{"compound": "Mn2ZrF8", "space_group": "I-4", "method": "r2SCAN+U", "NN Zr–F separation [Å]": 2.02, "NN Mn–F separation [Å]": 2.06}